Compound  Symmetry  Method  Remark  Result
germanium oxide  I-4m2  DFT (r2SCAN)  signs depend on the cell's orientation  r13 (ionic) 0.79 pm/V; r51 (ionic) 0.46 pm/V
chalcopyrite MgSnAs2  -  r2SCAN and r2SCAN+rVV10  signs depend on the cell's orientation  r63 (ionic) 0.97 pm/V; r41 (ionic) 0.88 pm/V
Ba1 La1 N1 O1  Pca2_1  DFT (r2SCAN)  signs depend on the cell's orientation  r33 (ionic) 5.37 pm/V; r13 (ionic) -5.99 pm/V; r23 (ionic) -3.68 pm/V; r51 (ionic) -2.70 pm/V; r42 (ionic) -1.31 pm/V
dilithium peroxide  P-62m  DFT (r2SCAN)  signs depend on the cell's orientation  r11 (ionic) 0.23 pm/V
beta-calcium tetraborate  -  DFT (r2SCAN)  signs depend on the cell's orientation  r13 (ionic) -0.81 pm/V; r23 (ionic) -0.63 pm/V; r51 (ionic) -0.39 pm/V; r42 (ionic) -0.26 pm/V; r33 (ionic) -1.12 pm/V
Al1 C1 O1 Sc1  P6_3mc  DFT (r2SCAN)  signs depend on the cell's orientation  r33 (ionic) 3.43 pm/V; r51 (ionic) -0.67 pm/V; r13 (ionic) 0.46 pm/V
Sr3Lu4O9  R3  DFT (r2SCAN)  signs depend on the cell's orientation  r33 (ionic) -2.39 pm/V; r11 (ionic) 1.25 pm/V; r13 (ionic) -0.53 pm/V; r51 (ionic) -0.22 pm/V; r22 (ionic) 0.09 pm/V; r41 (ionic) 0.08 pm/V
Cd4BeSe5  I-4  r2SCAN and r2SCAN+rVV10  signs depend on the cell's orientation  r41 (ionic) -0.62 pm/V; r63 (ionic) -0.47 pm/V; r51 (ionic) -0.43 pm/V; r13 (ionic) -0.40 pm/V
aluminum orthophosphate  C2  DFT (r2SCAN)  signs depend on the cell's orientation  r12 (ionic) 0.06 pm/V; r32 (ionic) 0.09 pm/V; r22 (ionic) 0.00 pm/V; r61 (ionic) 0.00 pm/V; r43 (ionic) 0.01 pm/V; r41 (ionic) -0.03 pm/V
Ag1 Au1 O4 Y2  P-6m2  DFT (r2SCAN)  signs depend on the cell's orientation  r22 (ionic) -0.10 pm/V
C1 Cd1 F1 K1 O3  P-6c2  DFT (r2SCAN)  signs depend on the cell's orientation  r22 (ionic) -1.69 pm/V
Ca1 N10 Si7  Pc  DFT (r2SCAN)  signs depend on the cell's orientation  r33 (ionic) 2.88 pm/V; r13 (ionic) 2.12 pm/V; r53 (ionic) -1.99 pm/V; r23 (ionic) -1.65 pm/V; r11 (ionic) 0.64 pm/V; r51 (ionic) 0.33 pm/V